We ran r2SCAN+rVV10 on HgBe₃F₆ (space group Cm) and found that its magnetic moment is 0.00 μB/atom. We ran r2SCAN on La₂Ni₃Al₅ (space group Ibam) and found that its nearest neighbours (Ni–Al) is 2.43 Å and its nearest neighbours (La–Ni) is 3.07 Å.